ordered TiSSe0.5Te0.5 [P3m1]
functional: BEEF-vdW
volume of the unit cell (6 atoms): 139.7 Å³
volume per atom: 23.29 Å³

Hf3Co4Ru2Sn3 [I4/mmm]
functional: r2SCAN
volume of the unit cell: 373.9 Å³
number of formula units Z: 2

Fe2Co [Cmcm]
functional: r2SCAN
volume of the unit cell: 137.9 Å³
number of formula units Z: 4

Ba2Mg2P2O [P63/mmc]
functional: PBEsol
volume of the unit cell (Z = 2): 323.2 Å³
volume per atom: 23.09 Å³